With r2SCAN+rVV10 shifted to the HSE06 gap, we obtain for CuCeRb2Cl8 (P-1) a static refractive index n(0) of 1.78, an electronic contribution to the dielectric constant of 3.17, a n at 589 nm of 1.87, a static electronic birefringence of 0.132, a Δn(589 nm) of 0.196 and a direct absorption onset at α = 1 μm⁻¹ of 2.65 eV. With r²SCAN, we obtain for BiEu3O7 (P-1) a Eu 5d PDOS per atom integrated over occupied states of 1.1, a VBM-referenced center of mass of the occupied Eu 5d partial DOS of -3.07 eV, a Eu 4f PDOS per atom integrated over occupied states of 6.2, a VBM-referenced center of mass of the occupied Eu 4f partial DOS of -1.15 eV, a Bi 6s PDOS per atom integrated over occupied states of 1.0 and a VBM-referenced center of mass of the occupied Bi 6s partial DOS of -9.51 eV. Calculations on La2P3 (R-3m) with r²SCAN yield an interband ε2 at 0.5 eV of 31, an interband ε2 at 0.75 eV of 20, an interband ε2 at 1 eV of 16, an interband ε2 at 1.25 eV of 16, an interband ε2 at 1.5 eV of 16 and an interband ε2 at 2 eV of 16. With r2SCAN+rVV10 with HSE06 band edges, we obtain for a missing Cd atom in ZnCdSe2 (P-4m2) (remark: further charges may be stable) a N_unpaired (q = +2) of 0.00, a N_unpaired (q = -1) of 1 and a N_unpaired (q = -2) of 0.00. With r2SCAN+rVV10, we obtain for ZnLiCsTe2 (I-4m2) a minimum lithium–tellurium bond distance d_min of 2.72 angstrom, a minimum zinc–tellurium bond distance d_min of 2.72 angstrom and a minimum cesium–tellurium bond distance d_min of 3.90 angstrom. With r²SCAN, we obtain for a neutral Mg-on-V antisite in Mg2VO3 (C2/m) (48-atom cell, from the pure elements) (remark: doubtful: it includes the strain energy of another functional's geometry) a formation energy E_f of -0.51 eV. With r2SCAN, against HSE06's band edges, we obtain for substitutional Sb on the Si site in BeMgSi2P4 (I-4) a defect donor level below the conduction band edge of 0.31 eV, a depth of the defect's deepest level from the nearer band edge of 0.31 eV, a peak emission energy Eem of the defect of 1.41 eV and a classical carrier capture barrier ΔEb of 1.98 eV. Calculations on RbVSe2 (Fddd) with HSE yield a calculated band-gap energy of 1.87 eV. With r2SCAN with HSE06 band edges, we obtain for As vacancy in AuGeAs (C2) (remark: further charges may be stable) an ε(0/+) − Ev of 0.45 eV and an Ec − ε(0/+) of 0.00 eV. Calculations on InAuO2 (P6_3/mmc) with r²SCAN yield a VB1–VB2 splitting of 0.00 eV. With HSE, we obtain for Ta16MnMg7O48 (Fmmm) a V/N of 11.4 Å³/atom. Calculations on CrRb3Te4 (I-43m) (ε_biax = -1.5% in the (001) plane) with HSE yield a calculated band-gap energy of 0.00 eV. Calculations on SnPtO4 (I41md) with HSE yield a calculated band-gap energy of 2.67 eV. With r²SCAN, we obtain for a neutral Ag vacancy in TiCoAgAl (P4mm) (32-atom cell, from the pure elements) (remark: doubtful: the cells may be in different spin or electronic states, so their differences needn't come from the stated change) a formation energy E_f of 0.05 eV. Calculations on Ni3Y2Ge (R-3m) with r²SCAN yield an unscreened Drude plasma frequency ħω_p of 4.35 eV, a minimum unscreened ħω_p over polarizations of 3.78 eV, a lowest plasmon energy ħω_pl of 15.69 eV, a plasmonic quality factor −ε1/ε2 at 633 nm of 0.37, a solar absorptance of an opaque sample of 39 % and a luminous transmittance T_lum for a 10 nm thin film of 33 %. With r2SCAN with HSE06 band edges, we obtain for a missing Sr atom in TaMgLaSrO6 (Pc) (Δμ at the growth limit of lowest defect ΔHf) a defect formation energy at the valence band maximum (q = +2) of 2.10 eV, a defect formation energy at the valence band maximum (q = +1) of 3.14 eV, a defect formation energy at the valence band maximum (q = 0) of 4.27 eV, a defect formation energy at the valence band maximum (q = -1) of 4.78 eV and a defect formation energy at the valence band maximum (q = -2) of 6.25 eV. Calculations on a neutral Mo-on-V antisite (next to 2 S and 4 Se) in MoVS3Se (Pmm2) (24-atom cell, from the pure elements) with HSE06+D3(BJ) (remark: doubtful: it includes the strain energy of another functional's geometry) yield a formation energy E_f of -0.15 eV. Experimentally, CaO (Fm-3m) has a Poisson's ratio of 0.21 (lime), a longitudinal speed of sound of 8.12 km/s (298 K), a transverse speed of sound of 4.932 km/s (rock salt, 298 K, Hill average of single-crystal constants, ultrasonic pulse) and a Debye temperature of 673 K (rock salt, 298 K, from elastic constants, Hill average, pulse ultrasonics). With LDA, we obtain for B1 CaO a Hill-averaged Poisson ratio of 0.225, a longitudinal wave velocity of the polycrystalline aggregate of 8.298 km s⁻¹, a polycrystalline transverse sound velocity of 4.942 km s⁻¹ and an elastic-constant Debye temperature TD of 691.6 K. With r²SCAN, we obtain for Hg6STe5 (P3m1) a V/N of 34.0 Å³/atom. Calculations on a (110) thin film of AgAuHf (roughly 8 Å in thickness, outermost Ag sites occupied by Hg) with GGA-PBEsol yield a vacuum work function of 4.50 eV. Calculations on NiRhCm2O6 (P2_1/c) with r2SCAN+U yield a size of the spin moment per nickel atom with spin-orbit interaction included of 1.65 μB, a size of the spin moment per rhodium atom with spin-orbit interaction included of 0.25 μB, a magnitude of the Cm spin magnetic moment with spin-orbit coupling of 6.08 μB and a total spin magnetic moment with spin-orbit coupling of 14.67 μB per formula unit. Calculations on BeMgSiC2 (P3m1) with HSE yield a calculated minimum direct band gap of 4.05 eV. Calculations on substitutional Ti on the In site in zincblende InAs with r2SCAN+rVV10 with HSE06 band edges yield an ε(0/+) − Ev of 0.42 eV and an Ec − ε(0/+) of 0.00 eV. Calculations on CuAu-ordered Ga2AsP (P-4m2) with r²SCAN yield a V/N of 21.4 Å³/atom.